Crystal  Space group  Method  Result
CuRb2Cs3Sb2  R-3m, #166  r2SCAN+rVV10  volume of the unit cell (hexagonal axes) 978.7 Å³; number of formula units Z 3
La2AgCuGe4  P-4m2  MACE-MPA-0 (machine-learned potential)  volume of the unit cell 182.6 Å³; number of atoms in the cell 8
TiWGe4  F222  LDA  volume of the unit cell 356.6 Å³; number of formula units Z 4; volume per atom 14.86 Å³
AuScGe  F-43m, #216  PET-OMAD-S (machine-learned potential)  volume of the unit cell (Z = 4) 238.0 Å³; volume per atom 19.83 Å³
CrPoI  F-43m  r2SCAN+rVV10  volume of the unit cell (Z = 16) 1492 Å³
CuYTe2  C2/m, #12  PBEsol  volume of the unit cell (Z = 4) 420.6 Å³; volume per atom 26.29 Å³
Cu2ScInO4  R-3m  SevenNet-l3i5 (machine-learned potential)  volume of the unit cell (hexagonal axes) 653.1 Å³; number of formula units Z 6
Mg7HgS6Se2  P3m1, #156  r2SCANh  volume of the unit cell 380.3 Å³; number of atoms in the cell 16
Al3InBAs5  R3m, #160  r2SCAN  volume of the unit cell (hexagonal axes) 665.7 Å³; number of atoms in the cell 30; volume per atom 22.19 Å³
CuNdCsTe3  Cmcm, #63  optB86b-vdW  volume of the unit cell 847.4 Å³; number of atoms in the cell 24; volume per atom 35.31 Å³
Ti4Y4Si3Ge  I4mm, #107  HSE03  volume of the unit cell 493.8 Å³; number of formula units Z 2
WB2 (tungsten diboride)  R-3m, #166  mBEEF  volume of the unit cell (hexagonal axes, 18 atoms) 161.4 Å³
3C-silicon carbide  -  LDA  volume of the unit cell 81.11 Å³; number of formula units Z 4
NbTiSi2  Pmm2, #25  PBEsol  volume of the unit cell 59.32 Å³; number of formula units Z 1; volume per atom 14.83 Å³
Nb4N2PAs  P-6m2  LDA  volume of the unit cell 105.3 Å³; number of atoms in the cell 8
alpha-copper(II) orthovanadate  P-1, #2  r2SCAN+U  volume of the unit cell 155.3 Å³; number of atoms in the cell 13; volume per atom 11.95 Å³
NbTiO4  Cmmm, #65  PBE  volume of the unit cell 136.1 Å³; number of atoms in the cell 12; volume per atom 11.34 Å³
IrLiRb2F6  Fm-3m, #225  r2SCAN  volume of the unit cell (40 atoms) 560.4 Å³
MnNiSe2  P-3m1, #164  r2SCAN  volume of the unit cell 71.28 Å³; number of formula units Z 1
Ta2WRe  P4/mmm  r2SCAN  volume of the unit cell (Z = 1) 65.76 Å³; volume per atom 16.44 Å³
Ga2Mn  P4/mmm, #123  r2SCAN  volume of the unit cell (3 atoms) 48.09 Å³; volume per atom 16.03 Å³
HfTiC2  P4/mmm, #123  PBE  volume of the unit cell 45.89 Å³; number of formula units Z 1; volume per atom 11.47 Å³
V5Li3O10  P-1, #2  r2SCAN+U  volume of the unit cell (18 atoms) 181.3 Å³; volume per atom 10.07 Å³
Ca3Sn2GeF18  R32  r2SCAN  volume of the unit cell (hexagonal axes, 72 atoms) 1054 Å³
AlCo2Ti  P4/mmm, #123  PET-OMat-S (machine-learned potential)  volume of the unit cell 49.51 Å³; number of atoms in the cell 4; volume per atom 12.38 Å³
wurtzite MgO  P63mc  r2SCAN  volume of the unit cell 47.16 Å³; number of atoms in the cell 4
Sn2RbCsO3  R-3m, #166  r2SCAN+rVV10  volume of the unit cell (hexagonal axes, Z = 3) 508.8 Å³
Ca2CdSbBi  Cmc2_1, #36  r2SCAN+D4  volume of the unit cell 601.4 Å³; number of formula units Z 4
Sr3Pd3Sb  Cmcm  r2SCAN  volume of the unit cell 731.1 Å³; number of formula units Z 4
Al2PtSc6  P-62m, #189  MACE-MPA-0 (machine-learned potential)  volume of the unit cell 192.0 Å³; number of formula units Z 1
Au4Hg2SeS3  P2_1, #4  r2SCAN+rVV10  volume of the unit cell 457.8 Å³; number of formula units Z 2
Na2S3 (sodium trisulfide)  Cmc2_1, #36  PBEsol  volume of the unit cell 411.2 Å³; number of atoms in the cell 20